First-principles data

DFT (PBEsol) run on calcium lead telluride CaPb₄Te₅ (I4/m) finished: volume of the unit cell = 662.9 Å³, number of formula units Z = 2
optB86b-vdW run on Ba2YCu4O8 (Cmmm) finished: volume of the unit cell (30 atoms) = 402.9 Å³
BLYP run on cobalt nickel silicide CoNiSi₂ (Pmn2₁) finished: volume of the unit cell (Z = 2) = 101.6 Å³
DFT (r2SCAN) run on La2Pd15Ag2 (R-3m) finished: volume of the unit cell (hexagonal axes, 57 atoms) = 989.0 Å³, volume per atom = 17.35 Å³
DFT (PBEsol) run on zincblende ZnTe finished: volume of the unit cell (Z = 4) = 221.9 Å³
PET-MAD-S 1.6 (machine-learned potential) run on ordered Hg₀.₃₇₅Cd₀.₆₂₅S (R3m) finished: volume of the unit cell (hexagonal axes) = 1232 Å³, number of atoms in the cell = 48, volume per atom = 25.66 Å³
r2SCAN+rVV10 run on ScMnRuSi2 (I-4m2) finished: volume of the unit cell = 152.2 Å³, number of formula units Z = 2
MS2 run on dreyerite (BiVO₄) finished: volume of the unit cell (Z = 4) = 342.7 Å³, volume per atom = 14.28 Å³
DFT (PBEsol) run on Sr-Zn-In compound Sr₂ZnIn₃ (Cm) finished: volume of the unit cell (12 atoms) = 325.7 Å³, volume per atom = 27.14 Å³
DFT (r2SCAN) run on Ho-Cu-Au-Pb compound Ho₈Cu₈AuPb₇ (Fmm2) finished: volume of the unit cell (96 atoms) = 2088 Å³
MACE-MPA-0 (machine-learned potential) run on La2PbZrO6 (R32) finished: volume of the unit cell (hexagonal axes, 30 atoms) = 520.5 Å³, volume per atom = 17.35 Å³
r2SCAN+D3(BJ)-ATM run on LaRu₂GeP (I4mm) finished: volume of the unit cell = 177.2 Å³, number of formula units Z = 2